Simulation summary

crystal	space group	functional	result
BiB2O4F	P32	r2SCAN meta-GGA	entropy of lattice vibrations at 50 K 11.2 J/(mol K); entropy of lattice vibrations at 100 K 35.2 J/(mol K); entropy of lattice vibrations at 200 K 80.8 J/(mol K); entropy of lattice vibrations at 298 K 122.4 J/(mol K); entropy of lattice vibrations at 600 K 224.0 J/(mol K); entropy of lattice vibrations at 1000 K 314.4 J/(mol K)
Hf5ZnSb3	P63/mcm	a learned potential, harmonic, on a structure that the potential relaxed and DFT didn't	ω_upper/ω_lower of the lowest phonon gap (MLIP, 1 if none) 1; vibrational zero-point energy calculated with a machine learning force field 25.0 meV atom⁻¹; vibrational entropy at 298 K from a machine-learning potential 342.0 J/(mol K)
Mg₂Co₃O₈	P6₃mc	r²SCAN+U	heat capacity at constant volume (50 K) 12 J/(mol K); heat capacity at constant volume (100 K) 55 J/(mol K); heat capacity at constant volume (200 K) 155 J/(mol K); heat capacity at constant volume (298 K) 221 J/(mol K); heat capacity at constant volume (600 K) 291 J/(mol K); heat capacity at constant volume (1000 K) 312 J/(mol K)
InAlTe3	R3c	PET-OMAD-S (machine-learned potential)	lowest zone-centre optic mode frequency (negative when imaginary) 39.43 cm⁻¹; orientation-averaged linear thermal expansion coefficient α_L(300 K) 13.40 ppm/K; mode-averaged Grüneisen parameter at T = 300 K 1.476; constant-pressure heat capacity at 300 K 122.75 J/(mol K); entropy at 298.15 K 217.40 J/(mol K)